## orthorhombic Hf3TaSiGe (space group Aem2, #39)
TPSS results
remark: doubtful: it includes the strain energy of another functional's geometry
formation energy: -0.70 eV/atom

## rhombohedral Ba3Pd7Pt2 (space group R-3m, #166)
DFT-r2SCAN results
formation energy: -0.52 eV/atom

## rhombohedral Ti3Nb3Si2 (space group R32, #155)
DFT-r2SCAN results
formation energy: -0.45 eV/atom

## monoclinic PtIrBr7 (space group C2/m, #12)
r²SCAN+rVV10 results
formation energy: -0.34 eV/atom

## RaGeF6 (space group R-3)
DFT-r2SCAN results
formation energy: -3.35 eV/atom

## tetragonal Cs2CdCl2Br2 (space group I4/mmm, #139)
WC results
formation energy: -1.77 eV/atom

## orthorhombic AgMgGaTe3 (space group C2221, #20)
DFT-HSE06 results
formation energy: -0.61 eV/atom

## Cs3CeNd2S6 (space group C2/m)
r²SCAN+rVV10 results
formation energy: -2.13 eV/atom

## monoclinic MgHfSiO5 (space group Cc, #9)
r²SCAN+D3(BJ) results
formation energy: -3.30 eV/atom

## Pt3CuSi6 (space group R-3m)
SCAN+rVV10 results
remark: doubtful: it includes the strain energy of another functional's geometry
formation energy: -0.51 eV/atom

## trigonal AgCuBr6 (space group P312, #149)
SevenNet-l3i5 (machine-learned potential) results
remark: doubtful: it relaxed to a cell whose proportions differ from the given one's by over 8%
formation energy: -0.14 eV/atom

## orthorhombic Cr6AlSi2B6 (space group Cmmm, #65)
DFT-r2SCAN results
formation energy: -0.35 eV/atom